First-principles data

orthorhombic C6H8BrN (Pnma) / r²SCAN+rVV10 / E above hull: 161 meV per atom / energy of cohesion: 4.60 eV/atom / crystallographic density Dx: 1.76 g cm⁻³